First-principles data

## Y4SeS2 (No. 166), (11-20)-oriented surface, 7.7-Å-thick slab
PBEsol results
D(E) averaged from about 0.2 eV below to about 0.2 eV above E_F: 0.698 states/eV per atom

## Li2CrHf2S6 (C2/m)
r2SCAN shifted to the HSE06 gap results
computed absorption edge offset above E_g: 0.20 eV
direct optical absorption onset E_onset at 10 μm⁻¹: 1.57 eV
α at 589 nm (direct transitions only): 11 per μm
theoretical maximum power conversion efficiency of a 0.5 μm thick solar cell from direct absorption: 26.3 %

## Hf2Rh6C (No. 225), (111)-oriented surface, 18.3-Å-thick slab
vdW-DF3-opt1 results
work function: 5.32 eV

## Ca2LaRuO6 (No. 7), temperature: 300 K
r²SCAN results
cubic anharmonic force as a percentage of the harmonic force at classical thermal displacements: 16
percentage contribution of four-phonon processes to the scattering of heat-carrying phonons: 14
coherences' conductivity κ_C as a percentage of total lattice thermal conductivity: 22

## Ta2Cr3Ru (No. 166)
PET-OMat-S (machine-learned potential) results
bulk elastic modulus: 226 GPa

## NiRuGaAl (F-43m)
r²SCAN results
⟨q_Bader⟩(Ni): -0.66 e
⟨q_Bader⟩(Ru): -1.75 e
⟨q_Bader⟩(Ga): 0.42 e
⟨q_Bader⟩(Al): 1.99 e

## Cd2GeO4 (I-42m)
r2SCAN+D3(BJ)-ATM results
frequency of the lowest Γ-point optical mode (negative values denote imaginary frequencies): 88.77 cm⁻¹
⟨ε_∞⟩: 3.490
directionally averaged long-wavelength refractive index: 1.868
n_e − n_o: -0.041

## ordered Zn0.5Cd0.5P2 (No. 7), under +4.5% shear between [010] and [001]
HISS results
computed lowest direct band-gap energy E_dir: 2.745 eV

## Sr2Cu4AuGe3 (No. 115)
r²SCAN results
volume: 18.7 Å³/atom

## LaAgIn6 (No. 65)
r²SCAN results
average Bader volume per La atom: 23.9 Å3
average Bader volume per Ag atom: 23.9 Å3
average Bader volume per In atom: 26.5 Å3

## EuZrS3 (No. 62)
r²SCAN results
shear modulus: 34.6 GPa
Young's modulus: 86.9 GPa
negative ratio of transverse to axial strain: 0.26
ρ: 5.09 g/cm³
bulk modulus: 57.9 GPa
universal anisotropy index A^U: 0.82

## ZnNi9O10 (No. 2), temperature: 600 K
r2SCAN+U results
median mean free path Λ of thermal energy carriers: 35 nm
κ-weighted median phonon speed: 3.6 km s⁻¹
median τ_ph (heat carriers): 8.4 ps